- thallium gallium thorium telluride Tl₃GaTh₂Te₆ (#12): r²SCAN+rVV10 mean Bader charge (Tl) 0.48 e, mean Bader charge (Ga) 0.43 e, mean Bader charge (Th) 1.99 e, mean Bader charge (Te) -0.97 e